[DFT (r2SCAN)] CaB4O6F2 (space group No. 2): nearest neighbours (B–O) = 1.35 Å, nearest neighbours (B–F) = 1.46 Å, nearest neighbours (Ca–F) = 2.24 Å
[r2SCAN+rVV10] NaPaBr6 (space group C2/m): nearest neighbours (Pa–Br) = 2.70 Å, nearest neighbours (Na–Br) = 2.92 Å
[DFT (r2SCAN)] D023 MgAg3 (space group No. 139): nearest neighbours (Ag–Ag) = 2.89 Å, nearest neighbours (Mg–Ag) = 2.89 Å
[DFT (r2SCAN)] YSc2S4 (space group No. 63): nearest neighbours (Sc–S) = 2.55 Å, nearest neighbours (Y–S) = 2.73 Å
[r2SCAN+rVV10] Cs2NaGdI6 (space group No. 225): nearest neighbours (Gd–I) = 3.02 Å, nearest neighbours (Na–I) = 3.06 Å, nearest neighbours (Cs–I) = 4.30 Å
[DFT (r2SCAN)] Ba3SrMg2 (space group P4/mmm): nearest neighbours (Ba–Mg) = 3.77 Å, nearest neighbours (Sr–Sr) = 4.38 Å
[DFT (r2SCAN)] Zr2Ga2Al (space group P4/mbm): nearest neighbours (Ga–Ga) = 2.43 Å, nearest neighbours (Ga–Al) = 2.64 Å, nearest neighbours (Zr–Ga) = 2.75 Å
[r2SCAN+rVV10] Cs3Lu2Cl9 (space group R-3c): nearest neighbours (Lu–Cl) = 2.49 Å, nearest neighbours (Cs–Cl) = 3.64 Å
[DFT (r2SCAN)] BiPaO4 (space group I41/amd): nearest neighbours (Pa–O) = 2.31 Å, nearest neighbours (Bi–O) = 2.43 Å
[DFT (r2SCAN)] YPd9In2 (space group No. 123): nearest neighbours (Pd–Pd) = 2.80 Å, nearest neighbours (Pd–In) = 2.81 Å, nearest neighbours (Y–Pd) = 2.86 Å
[DFT (r2SCAN)] Li4PdSn (space group No. 63): nearest neighbours (Li–Li) = 2.60 Å, nearest neighbours (Pd–Sn) = 2.68 Å
[DFT (r2SCAN)] Mg2Au2Sn (space group No. 127): nearest neighbours (Mg–Au) = 2.77 Å, nearest neighbours (Au–Sn) = 3.01 Å
[DFT (r2SCAN)] Tl2CdCl2F2 (space group No. 139): nearest neighbours (Cd–F) = 2.27 Å, nearest neighbours (Cd–Cl) = 2.59 Å, nearest neighbours (Tl–F) = 3.04 Å
[DFT (r2SCAN)] Ti4VN4 (space group I4/m): nearest neighbours (Ti–N) = 2.02 Å, nearest neighbours (V–N) = 2.10 Å
[DFT (r2SCAN)] La12Ni5Bi (space group No. 71): nearest neighbours (Ni–Ni) = 2.65 Å, nearest neighbours (La–Ni) = 2.76 Å, nearest neighbours (La–Bi) = 3.60 Å
[DFT (r2SCAN)] Ba2Ta6O15(TeO3)2 (space group No. 12): nearest neighbours (Ta–O) = 1.86 Å, nearest neighbours (Te–O) = 1.88 Å, nearest neighbours (Ba–O) = 2.78 Å
[DFT (r2SCAN)] Ti6GaAs2 (space group No. 189): nearest neighbours (Ti–Ga) = 2.50 Å, nearest neighbours (Ti–As) = 2.59 Å
[r2SCAN+rVV10] CdZnAsBr (space group No. 160): nearest neighbours (Zn–As) = 2.40 Å, nearest neighbours (Cd–As) = 2.53 Å, nearest neighbours (Cd–Br) = 2.80 Å
[r2SCAN+rVV10] ordered NpBr0.5Cl2.5 (space group No. 6): nearest neighbours (Np–Cl) = 2.88 Å, nearest neighbours (Np–Br) = 3.04 Å
[DFT (r2SCAN)] CsGeON (space group Pca21): nearest neighbours (Ge–O) = 1.74 Å, nearest neighbours (Ge–N) = 1.86 Å, nearest neighbours (Cs–O) = 2.83 Å
[DFT (r2SCAN)] Zr4N5 (space group No. 87): nearest neighbours (Zr–N) = 2.18 Å
[r2SCAN+rVV10] C16H22N2O20P4Zn3 (space group No. 2): nearest neighbours (Zn–O) = 1.92 Å
[DFT (r2SCAN)] FeCo3 (space group Imma): nearest neighbours (Co–Co) = 2.39 Å, nearest neighbours (Fe–Co) = 2.42 Å
[r2SCAN+rVV10] Tl2MgSnS4 (space group No. 121): nearest neighbours (Sn–S) = 2.41 Å, nearest neighbours (Mg–S) = 2.49 Å, nearest neighbours (Tl–Tl) = 3.27 Å
[DFT (r2SCAN)] Ca2Ag5Ga3 (space group Cmc21): nearest neighbours (Ag–Ga) = 2.57 Å, nearest neighbours (Ca–Ag) = 3.03 Å
[r2SCAN+rVV10] Ba3SnAs4 (space group No. 62): nearest neighbours (As–As) = 2.48 Å, nearest neighbours (Sn–As) = 2.56 Å, nearest neighbours (Ba–As) = 3.17 Å
[r2SCAN+rVV10] RbCuTeBr6 (space group No. 5): nearest neighbours (Cu–Br) = 2.38 Å, nearest neighbours (Te–Br) = 2.69 Å, nearest neighbours (Rb–Br) = 3.40 Å
[DFT (r2SCAN)] YPt3Ga2 (space group No. 194): nearest neighbours (Pt–Ga) = 2.56 Å, nearest neighbours (Y–Pt) = 2.98 Å
[DFT (r2SCAN)] AgMg(CO3)2 (space group P-1): nearest neighbours (C–O) = 1.26 Å, nearest neighbours (Mg–O) = 2.03 Å, nearest neighbours (Ag–O) = 2.20 Å
[DFT (r2SCAN)] Ag2Au3Zn2 (space group C2/m): nearest neighbours (Ag–Zn) = 2.76 Å, nearest neighbours (Au–Zn) = 2.76 Å
[DFT (r2SCAN)] Zn2ScAsO6 (space group C2/c): nearest neighbours (As–O) = 1.79 Å, nearest neighbours (Zn–O) = 1.94 Å, nearest neighbours (Sc–O) = 2.03 Å
[r2SCAN+rVV10] Sr3Pt2Sb4 (space group No. 12): nearest neighbours (Pt–Sb) = 2.64 Å, nearest neighbours (Sr–Sb) = 3.39 Å